DFT-r2SCAN gives Ni$_4$RuPt$_3$ (C2/m) a saturation magnetic polarisation J$_s$ of 0.70 T and a spin polarization at the Fermi level of -57 %.
r2SCAN shifted to the HSE06 gap gives SrCm$_2$F$_8$ (C2/m) a static refractive index n(0) of 1.59, a high-frequency dielectric constant of 2.51, a refractive index at 589 nm of 1.59, a long-wavelength Δn of 0.028, a Δn at 589 nm of 0.029 and a V-number of 94.
DFT-r2SCAN gives Ru$_3$CuGa$_4$ (Pmmm) a principal EFG component V$_{zz}$ at the Cu site of 4.77 ×10²¹ V/m², an EFG asymmetry parameter η at the Cu site of 0.20, a magnitude of C$_Q$(Cu) of 25.4 MHz and a highest Cu NQR frequency of 12.8 MHz.
DFT-HSE06 predicts that AgHg$_2$InTeSe$_3$ (Cm) has a mean atomic volume of 30.3 Å^3/atom.